Calculations on Ba$_{2}$MgTe$_{3}$ in Pnma, no. 62 with r2SCAN+rVV10 yield a nearest neighbours (Mg–Te) of 2.76 Å and a nearest neighbours (Ba–Te) of 3.44 Å. Calculations on a tantalum self-interstitial ($\mathrm{Ta_{i}}$) in Y$_{3}$TaO$_{7}$ in C222$_{1}$, no. 20 (in the growth regime where the defect forms most readily) with r2SCAN with HSE06 band edges yield a formation energy with Fermi level at valence band top (charge +5) of -13.54 eV, a formation energy with Fermi level at valence band top (charge +4) of -10.09 eV, a formation energy with Fermi level at valence band top (charge +2) of -2.93 eV, a formation energy with Fermi level at valence band top (charge 0) of 4.33 eV and a formation energy with Fermi level at valence band top (charge -1) of 8.28 eV. With r2SCAN+U, we obtain for NiAsO3 in P21/c a volume of 12.0 Å³ per atom. With r2SCAN with HSE06's shift, we obtain for amorphous Si54Ba23Zr23 oxynitride with 40% N (remark: a learned potential made the glass) a computed Tauc gap of 3.860 eV and a refractive index at 633 nm of 1.959. Calculations on a film of tetragonal TlInSe$_{2}$(100) on hexagonal MnTe(10$\bar{1}$0) with r2SCAN+rVV10 with HSE06 band edges yield a valence offset (film less substrate) of -0.65 eV. Calculations on Eu$_{2}$OI$_{2}$ in Ibam, no. 72 with r2SCAN+rVV10 yield a site moments (Eu) of 6.66 μB and a site moments (O) of -0.08 μB. Calculations on Cu$_{6}$Mn$_{13}$Al$_{5}$Te$_{24}$ in C222, no. 21 with r2SCAN+rVV10, quasi-harmonic to first order yield a mean linear thermal expansion at 300 K by r2SCAN with dispersion forces of 5.0 10⁻⁶/K, a mean linear thermal expansion from 300 to 1000 K by r2SCAN of 5.6 10⁻⁶/K, a mean Grüneisen parameter at 300 K by r2SCAN of 0.53 and a thermal pressure coefficient at 300 K by r2SCAN of 0.73 MPa/K. With MS2, we obtain for SrMg$_{2}$PtGa in I4mm, no. 107 a volume of 23.0 Å³ per atom. With r2SCAN, we obtain for RbHg$_{2}$InF$_{8}$ in P$\bar{1}$, no. 2 a field gradient Vzz (Rb) of -5.29 ×10²¹ V/m², a field gradient's asymmetry (Rb) of 0.57, a quadrupole coupling size (Rb) of 17.1 MHz, a highest NQR line (Rb) of 8.98 MHz, a field gradient Vzz (In) of 12.3 ×10²¹ V/m² and a field gradient's asymmetry (In) of 0.55. Calculations on Zr$_{3}$Ru$_{3}$SiP$_{2}$ in P$\bar{6}$2m, no. 189 with r2SCAN yield an elastic constant (C11) of 365 GPa, an elastic constant (C12) of 129 GPa, an elastic constant (C13) of 162 GPa, an elastic constant (C33) of 327 GPa and an elastic constant (C44) of 118 GPa. With r2SCAN, we obtain for Tl$_{2}$Ti$_{2}$O$_{5}$ in C2/m, no. 12 an electron density of states mass of 0.89 m_e, an effective density of conduction states at 300 K of 2.1e+19 per cm³, a distance to the next conduction band of 0.78 eV, a hole mass of 1.9 m_e, a hole density of states mass of 5.3 m_e and an effective density of valence states at 300 K of 3.1e+20 per cm³. With r2SCAN, we obtain for Fe$_{2}$Ge in P$\bar{3}$m1, no. 164 a log moment slope with log volume of 0.96 and a hydrostatic bulk modulus of 141 GPa.